Simulation summary

Calculations on Ca2LaTaN4 (space group Pmn21) with r²SCAN yield a 5d-projected electron count per La site in the occupied bands of 1.6, an occupied La 5d band center relative to the valence band maximum of -1.96 eV, a 4f-projected electron count per La site in the occupied bands of 0.2, an occupied La 4f band center relative to the valence band maximum of -1.29 eV, a 5d-projected electron count per Ta site in the occupied bands of 3.1 and an occupied Ta 5d band center relative to the valence band maximum of -2.48 eV.
Calculations on Bi4PtPd15 (space group P4/mmm) with r²SCAN yield a 4d-projected electron count per Pd site in the occupied bands of 9.3, a Pd 4d-band center vs. EF (occupied states) of -2.76 eV, a 5d-projected electron count per Pt site in the occupied bands of 9.1, a Pt 5d-band center vs. EF (occupied states) of -2.36 eV, a 6s-projected electron count per Bi site in the occupied bands of 1.7 and a Bi 6s-band center vs. EF (occupied states) of -11.46 eV.
With r²SCAN, we obtain for SnPbTeO6 (space group P-31c) a 5p-projected electron count per Sn site in the occupied bands of 0.9, an occupied Sn 5p band center relative to the valence band maximum of -4.47 eV, a 5s-projected electron count per Te site in the occupied bands of 0.7, an occupied Te 5s band center relative to the valence band maximum of -10.06 eV, a 5p-projected electron count per Te site in the occupied bands of 1.3 and an occupied Te 5p band center relative to the valence band maximum of -5.73 eV.
Calculations on BiNi2S (space group I-42d) with r²SCAN yield a 3d-projected electron count per Ni site in the occupied bands of 8.9, a Ni 3d-band center vs. EF (occupied states) of -2.11 eV, a 6s-projected electron count per Bi site in the occupied bands of 1.9, a Bi 6s-band center vs. EF (occupied states) of -11.22 eV, a 6p-projected electron count per Bi site in the occupied bands of 3.2 and a Bi 6p-band center vs. EF (occupied states) of -3.06 eV.
With r2SCAN+rVV10, we obtain for In2CuCsBr8 (space group R-3) a 5p-projected electron count per Cs site in the occupied bands of 6.0, an occupied Cs 5p band center relative to the valence band maximum of -8.26 eV, a 3d-projected electron count per Cu site in the occupied bands of 9.9, an occupied Cu 3d band center relative to the valence band maximum of -0.58 eV, a 5s-projected electron count per In site in the occupied bands of 0.9 and an occupied In 5s band center relative to the valence band maximum of -7.35 eV.
Calculations on FeLi2P2O7 (space group P21) with r2SCAN+U yield a 3d-projected electron count per Fe site in the occupied bands of 6.2, an occupied Fe 3d band center relative to the valence band maximum of -3.23 eV, a 3p-projected electron count per P site in the occupied bands of 1.1, an occupied P 3p band center relative to the valence band maximum of -7.12 eV, a 2p-projected electron count per O site in the occupied bands of 5.1 and an occupied O 2p band center relative to the valence band maximum of -4.83 eV.
With r2SCAN+U, we obtain for CaNi2O5 (space group Pmmn) a 3d-projected electron count per Ni site in the occupied bands of 8.0, an occupied Ni 3d band center relative to the valence band maximum of -3.70 eV, a 2p-projected electron count per O site in the occupied bands of 4.9 and an occupied O 2p band center relative to the valence band maximum of -3.44 eV.
Calculations on Zn4Ca (space group Cmcm) with r²SCAN yield a 3d-projected electron count per Zn site in the occupied bands of 10 and a Zn 3d-band center vs. EF (occupied states) of -7.46 eV.
With r²SCAN, we obtain for Co2Sc3Ge7 (space group Cmmm) a 3d-projected electron count per Sc site in the occupied bands of 1.9, a Sc 3d-band center vs. EF (occupied states) of -2.27 eV, a 3d-projected electron count per Co site in the occupied bands of 8.1, a Co 3d-band center vs. EF (occupied states) of -2.14 eV, a 4s-projected electron count per Ge site in the occupied bands of 1.4 and a Ge 4s-band center vs. EF (occupied states) of -8.95 eV.
Calculations on AgBaS2 (space group P4/mmm) with r2SCAN+rVV10 yield a 4d-projected electron count per Ag site in the occupied bands of 9.6, an Ag 4d-band center vs. EF (occupied states) of -4.16 eV, a 5p-projected electron count per Ba site in the occupied bands of 6.0, a Ba 5p-band center vs. EF (occupied states) of -11.82 eV, a 3p-projected electron count per S site in the occupied bands of 5.1 and a S 3p-band center vs. EF (occupied states) of -1.83 eV.
With r²SCAN, we obtain for Cu2PtPd3 (space group Cmmm) a 4d-projected electron count per Pd site in the occupied bands of 9.3, a Pd 4d-band center vs. EF (occupied states) of -2.73 eV, a 5d-projected electron count per Pt site in the occupied bands of 9.1, a Pt 5d-band center vs. EF (occupied states) of -2.95 eV, a 3d-projected electron count per Cu site in the occupied bands of 9.8 and a Cu 3d-band center vs. EF (occupied states) of -2.16 eV.
With r²SCAN, we obtain for Rh3ScC (space group Pm-3m) a 3d-projected electron count per Sc site in the occupied bands of 1.6, a Sc 3d-band center vs. EF (occupied states) of -3.02 eV, a 4d-projected electron count per Rh site in the occupied bands of 8.1, a Rh 4d-band center vs. EF (occupied states) of -3.08 eV, a 2p-projected electron count per C site in the occupied bands of 3.1 and a C 2p-band center vs. EF (occupied states) of -6.22 eV.
Calculations on YAu2Al5 (space group Immm) with r²SCAN yield a 4d-projected electron count per Y site in the occupied bands of 2.0, an Y 4d-band center vs. EF (occupied states) of -2.85 eV, a 5d-projected electron count per Au site in the occupied bands of 9.5, an Au 5d-band center vs. EF (occupied states) of -6.45 eV, a 3p-projected electron count per Al site in the occupied bands of 2.3 and an Al 3p-band center vs. EF (occupied states) of -4.18 eV.
Calculations on AlAu4Mn2Mg (space group P4/mmm) with r²SCAN yield a 3d-projected electron count per Mn site in the occupied bands of 5.5, a Mn 3d-band center vs. EF (occupied states) of -3.49 eV, a 5d-projected electron count per Au site in the occupied bands of 9.7, an Au 5d-band center vs. EF (occupied states) of -5.32 eV, a 3p-projected electron count per Al site in the occupied bands of 2.8 and an Al 3p-band center vs. EF (occupied states) of -4.21 eV.
With r2SCAN+rVV10, we obtain for TiC5H5Cl3 (space group P21/m) a 3d-projected electron count per Ti site in the occupied bands of 2.5, a 2p-projected electron count per C site in the occupied bands of 3.1, a 1s-projected electron count per H site in the occupied bands of 0.7, an occupied H 1s band center relative to the valence band maximum of -5.47 eV, a 3p-projected electron count per Cl site in the occupied bands of 5.4 and an occupied Cl 3p band center relative to the valence band maximum of -2.04 eV.
Calculations on TaBaSbS6 (space group P312) with r2SCAN+rVV10 yield a 5p-projected electron count per Ba site in the occupied bands of 6.0, an occupied Ba 5p band center relative to the valence band maximum of -12.09 eV, a 5d-projected electron count per Ta site in the occupied bands of 3.5, a 5s-projected electron count per Sb site in the occupied bands of 1.4, an occupied Sb 5s band center relative to the valence band maximum of -9.98 eV and a 5p-projected electron count per Sb site in the occupied bands of 2.4.
Calculations on CuCaCl3 (space group C2/c) with r2SCAN+rVV10 yield a 3d-projected electron count per Cu site in the occupied bands of 9.8, an occupied Cu 3d band center relative to the valence band maximum of -0.87 eV, a 3p-projected electron count per Cl site in the occupied bands of 5.7 and an occupied Cl 3p band center relative to the valence band maximum of -4.04 eV.
Calculations on Li2HfI6 (space group R-3) with r2SCAN+rVV10 yield a 5d-projected electron count per Hf site in the occupied bands of 2.6, a 5p-projected electron count per I site in the occupied bands of 5.4 and an occupied I 5p band center relative to the valence band maximum of -1.64 eV.
Calculations on C13H17NO3 (space group Cc) with r2SCAN+rVV10 yield a 2p-projected electron count per C site in the occupied bands of 2.8, an occupied C 2p band center relative to the valence band maximum of -4.56 eV, a 1s-projected electron count per H site in the occupied bands of 0.7, an occupied H 1s band center relative to the valence band maximum of -5.17 eV, a 2p-projected electron count per O site in the occupied bands of 4.7 and an occupied O 2p band center relative to the valence band maximum of -3.32 eV.
With r2SCAN+rVV10, we obtain for Au3In2Bi2 (space group C2/m) a 6s-projected electron count per Bi site in the occupied bands of 1.9, a Bi 6s-band center vs. EF (occupied states) of -10.99 eV, a 6p-projected electron count per Bi site in the occupied bands of 3.1 and a Bi 6p-band center vs. EF (occupied states) of -3.19 eV.
With r²SCAN, we obtain for Pd4Ti2ZrAs4 (space group Pm) a 4d-projected electron count per Zr site in the occupied bands of 3.1, a Zr 4d-band center vs. EF (occupied states) of -2.90 eV, a 3d-projected electron count per Ti site in the occupied bands of 2.9, a Ti 3d-band center vs. EF (occupied states) of -2.23 eV, a 4d-projected electron count per Pd site in the occupied bands of 9.2 and a Pd 4d-band center vs. EF (occupied states) of -3.73 eV.
With r²SCAN, we obtain for HfInF5 (space group P21/c) a 2p-projected electron count per F site in the occupied bands of 5.6 and an occupied F 2p band center relative to the valence band maximum of -4.39 eV.
Calculations on GaIn2Ru2 (space group P4/mbm) with r²SCAN yield a 4d-projected electron count per Ru site in the occupied bands of 7.5, a Ru 4d-band center vs. EF (occupied states) of -2.11 eV, a 5s-projected electron count per In site in the occupied bands of 1.0, an In 5s-band center vs. EF (occupied states) of -6.20 eV, a 5p-projected electron count per In site in the occupied bands of 1.9 and an In 5p-band center vs. EF (occupied states) of -3.84 eV.
Calculations on Ag3OsI2F6 (space group C2/m) with r²SCAN yield a 2p-projected electron count per F site in the occupied bands of 5.5 and an occupied F 2p band center relative to the valence band maximum of -5.02 eV.